DFT results

[TPSS] ZrTi3O8 (Immm): volume of the unit cell = 269.0 Å³, number of formula units Z = 2
[r²SCAN] Y4O5 (C2/m): volume of the unit cell = 570.6 Å³, number of atoms in the cell = 36, volume per atom = 15.85 Å³
[PBEsol] BaLa2Fe (R3m): volume of the unit cell (hexagonal axes) = 402.0 Å³, number of atoms in the cell = 12, volume per atom = 33.50 Å³
[PBE] Al2OsMo (P4mm): volume of the unit cell = 58.24 Å³, number of atoms in the cell = 4
[PBE+D3(BJ)] WNbS2Se2 (Cm): volume of the unit cell = 227.8 Å³, number of formula units Z = 2
[LDA] Ti2W2Co2CuPt (Fmmm): volume of the unit cell (32 atoms) = 419.1 Å³
[rVV10] Ge2V2Te5 (P-3m1): volume of the unit cell (9 atoms) = 244.7 Å³
[PBEsol] monoclinic NbYO4: volume of the unit cell (Z = 4) = 289.6 Å³